Simulation summary

[r²SCAN] CsTcP2O8 (space group R-3, No. 148): E_above_hull = 25 meV per atom, energy of cohesion = 5.19 eV atom⁻¹, electronic DOS g(EF) = 0.17 per eV per atom, γ_bare = 4.8 mJ/(mol K²), ρ = 3.71 g/cc
[r²SCAN] TmCo6Ge6 (space group P6/mmm): E_above_hull = 62 meV per atom, electronic DOS g(EF) = 0.23 per eV per atom, γ_bare = 7.2 mJ/(mol K²), ρ = 9.29 g/cc, total magnetization excluding 4f moments = 0.00 μB per formula unit
[r²SCAN] Ni0.67Ir0.22Ta0.11 metallic glass (remark: a learned potential made the glass; some cells are partly ordered): vibrational entropy at 300 K = 3.98 k_B per atom, zero point energy EZP = 32.6 meV per atom
[r2SCAN+rVV10] La5Si2P2 (space group Cmce, No. 64): E_above_hull = 14 meV per atom, energy of cohesion = 5.40 eV atom⁻¹, electronic DOS g(EF) = 0.84 per eV per atom, γ_bare = 17.82 mJ/(mol K²), ρ = 5.61 g/cc
[r2SCAN+rVV10] Y2Cl3 (space group C2/m): 50 K vibrational entropy = 15.0 J/(mol K), 100 K vibrational entropy = 53.0 J/(mol K), 200 K vibrational entropy = 119.5 J/(mol K), 298 K vibrational entropy = 165.0 J/(mol K), 600 K vibrational entropy = 249.5 J/(mol K), 1000 K vibrational entropy = 312.5 J/(mol K)
[r²SCAN] GaAgCu2Sc4 (space group R-3m, No. 166): E_above_hull = 24 meV per atom, energy of cohesion = 4.07 eV atom⁻¹, electronic DOS g(EF) = 0.67 per eV per atom, γ_bare = 12.72 mJ/(mol K²), ρ = 5.53 g/cc
[a learned potential, harmonic, on a structure that the potential relaxed and DFT didn't] Zr6SiTe2 (space group Pnma, No. 62), element: Te: upper-to-lower edge frequency ratio of the lowest phonon band gap (machine-learning potential, 1 if no gap) = 1.27, vibrational zero-point energy calculated with a machine learning force field = 31.5 meV per atom, S_vib (298 K, MLIP) = 297.0 J/(mol K), average vibrational frequency of Te from a machine-learning potential = 146 cm-1, 1D u_rms (Te, 298 K, ML potential) = 0.071 Å
[r²SCAN] AgPd2Se3 (space group P-3m1): E_above_hull = 2 meV per atom, energy of cohesion = 3.43 eV atom⁻¹, electronic DOS g(EF) = 0.05 per eV per atom, γ_bare = 0.78 mJ/(mol K²), ρ = 7.52 g/cc
[r2SCAN+rVV10] Ag2CuSiTe4 (space group I-4): E_above_hull = 19 meV per atom, energy of cohesion = 3.24 eV atom⁻¹, electronic DOS g(EF) = 0.75 per eV per atom, γ_bare = 14.08 mJ/(mol K²), ρ = 6.01 g/cc, heat of formation with spin-orbit effects included = -0.069 eV atom⁻¹
[r2SCAN+rVV10] TaCrSe5 (space group P21/m, No. 11): E_above_hull = 0.0 meV per atom, energy of cohesion = 4.40 eV atom⁻¹, electronic DOS g(EF) = 0.19 per eV per atom, γ_bare = 3.08 mJ/(mol K²), ρ = 6.91 g/cc, heat of formation with spin-orbit effects included = -0.736 eV atom⁻¹
[r²SCAN] AuNb2N (space group Cmcm, No. 63): E_above_hull = 59 meV per atom, energy of cohesion = 6.00 eV atom⁻¹, electronic DOS g(EF) = 0.49 per eV per atom, γ_bare = 4.64 mJ/(mol K²), ρ = 11.51 g/cc, heat of formation with spin-orbit effects included = -0.753 eV atom⁻¹
[r²SCAN] PtEu2Si3 (space group P6/mmm, No. 191): E_above_hull = 0.0 meV per atom, energy of cohesion = 4.93 eV atom⁻¹, electronic DOS g(EF) = 0.81 per eV per atom, γ_bare = 11.40 mJ/(mol K²), ρ = 7.57 g/cc, heat of formation with spin-orbit effects included = -0.927 eV atom⁻¹
[r2SCAN+rVV10] YbCa2Te3 (space group P-3m1, No. 164): E_above_hull = 4 meV per atom, energy of cohesion = 4.26 eV atom⁻¹, electronic DOS g(EF) = 0.28 per eV per atom, γ_bare = 3.96 mJ/(mol K²), ρ = 5.60 g/cc, heat of formation with spin-orbit effects included = -1.874 eV atom⁻¹
[r²SCAN] SnAu5Mg6 (space group Immm, No. 71): E_above_hull = 46 meV per atom, energy of cohesion = 3.06 eV atom⁻¹, electronic DOS g(EF) = 0.26 per eV per atom, γ_bare = 7.3 mJ/(mol K²), ρ = 9.44 g/cc, heat of formation with spin-orbit effects included = -0.513 eV atom⁻¹
[PBEsol+DMFT] VTiN2 (space group R-3m, No. 166), -1.2% uniaxial strain along [11-20]: Sommerfeld coefficient γ = 8.516 mJ/(mol K²)
[r²SCAN] Ir6MoHf (space group P4/mmm, No. 123): E_above_hull = 0.0 meV per atom, energy of cohesion = 7.46 eV atom⁻¹, electronic DOS g(EF) = 0.33 per eV per atom, γ_bare = 6.32 mJ/(mol K²), ρ = 19.93 g/cc, heat of formation with spin-orbit effects included = -0.610 eV atom⁻¹
[r²SCAN] Mg2Ir2Zn (space group P4/mbm): E_above_hull = 56 meV per atom, energy of cohesion = 4.16 eV atom⁻¹, electronic DOS g(EF) = 0.50 per eV per atom, γ_bare = 5.90 mJ/(mol K²), ρ = 10.01 g/cc, heat of formation with spin-orbit effects included = -0.316 eV atom⁻¹
[r²SCAN] solid PdSn4: (V_compound − V_elements)/V_elements = -3.63 %, ΔHf = -121.0 kJ/mol, decomposition energy (compound minus competing phases) = 0.305 kJ/mol, E-modulus = 69.3 GPa, bulk elastic modulus = 65 GPa, G = 26 GPa
[PBEsol+DMFT] ordered Sr0.75Ca0.25RuP (space group I4mm, No. 107): Sommerfeld coefficient γ = 4.647 mJ/(mol K²)
[PBEsol+DMFT] (010)-oriented Al6NiFe5 surface (space group Cmmm, No. 65), 18.1 Å film: Sommerfeld coefficient γ = 92.11 mJ/(mol K²)
[r²SCAN] Rb3CaCu2F9 (space group P-3m1): E_above_hull = 37 meV per atom, energy of cohesion = 4.13 eV atom⁻¹, electronic DOS g(EF) = 0.08 per eV per atom, γ_bare = 3.0 mJ/(mol K²), ρ = 4.47 g/cc
[PBEsol+DMFT] Mo2HfSi6 (space group C222, No. 21): Sommerfeld coefficient γ = 4.608 mJ/(mol K²)
[r2SCAN+U] Ca3AcTi4O12 (space group Pm): E_above_hull = 5 meV per atom, electronic DOS g(EF) = 0.15 per eV per atom, γ_bare = 7.2 mJ/(mol K²), ρ = 5.19 g/cc, heat of formation with spin-orbit effects included = -3.476 eV atom⁻¹
[r2SCAN+U] Mg2CoTa2O8 (space group C2/c): 50 K vibrational entropy = 13 J/(mol K), 100 K vibrational entropy = 52 J/(mol K), 200 K vibrational entropy = 147 J/(mol K), 298 K vibrational entropy = 233 J/(mol K), 600 K vibrational entropy = 424 J/(mol K), 1000 K vibrational entropy = 581 J/(mol K)
[PET-OMat, harmonic, on a structure that the potential relaxed and DFT didn't] MnLaBaF7 (space group P21/c, No. 14): upper-to-lower edge frequency ratio of the lowest phonon band gap (machine-learning potential, 1 if no gap) = 1, vibrational zero-point energy calculated with a machine learning force field = 38.5 meV per atom, S_vib (298 K, MLIP) = 299 J/(mol K)
[PBEsol+DMFT] Ag2Co4TaTi (space group P-4m2, No. 115): Sommerfeld coefficient γ = 26.128 mJ/(mol K²)
[r2SCAN+rVV10] ordered LaBiTe0.5Se0.5 (space group P4mm, No. 99): energy of cohesion = 4.65 eV atom⁻¹, electronic DOS g(EF) = 0.10 per eV per atom, γ_bare = 0.72 mJ/(mol K²), ρ = 8.05 g/cc, heat of formation with spin-orbit effects included = -1.516 eV atom⁻¹
[PBEsol+DMFT] FeLaGe3 (space group I4mm, No. 107), -0.75% biaxial strain in the (001) plane: Sommerfeld coefficient γ = 6.625 mJ/(mol K²)
[r²SCAN] La2Mg4RhPd (space group Amm2): E_above_hull = 0.0 meV per atom, energy of cohesion = 3.54 eV atom⁻¹, electronic DOS g(EF) = 0.60 per eV per atom, γ_bare = 11.36 mJ/(mol K²), ρ = 5.18 g/cc
[r²SCAN] TiCo6Zn5 (space group P2/m): E_above_hull = 100 meV per atom, energy of cohesion = 3.39 eV atom⁻¹, electronic DOS g(EF) = 0.44 per eV per atom, γ_bare = 12.5 mJ/(mol K²), ρ = 8.29 g/cc
[r²SCAN] CuHg2BSe4 (space group I-4): CV at 50 K = 80.0 J/(mol K), CV at 100 K = 132.0 J/(mol K), CV at 200 K = 169.6 J/(mol K), CV at 298 K = 183.2 J/(mol K), CV at 600 K = 195.2 J/(mol K), CV at 1000 K = 197.6 J/(mol K)
[PBEsol+DMFT] Ni7CuN2 (space group P4/mmm), on the lattice of Mn7CuN2: Sommerfeld coefficient γ = 125.7 mJ/(mol K²)